Computed values

[Boltzmann equation in the hybrid HSE06, with P's mass set to 57] scandium gallium phosphide Sc₂GaP [Cmcm], temperature: 300, mass of: P, mass: 57.0 (remark: without scattering by electrons; metallic, and in good metals electrons carry most of the heat; the lattice part leaves out scattering by electrons, so may be too high): lattice thermal conductivity along b at 300 K by the Boltzmann equation in HSE06, with one element's mass changed = 5.30 W/(m K), lattice thermal conductivity along c at 300 K by the Boltzmann equation in HSE06, with one element's mass changed = 17.99 W/(m K)